## Mg3SbAs (C2/m)
PBEsol results
remark: doubtful: the cell and its end members may not have kept one structure
alloy formation enthalpy from the P-3m1 parent compounds Mg3Sb2 and Mg3As2: 20.09 meV per atom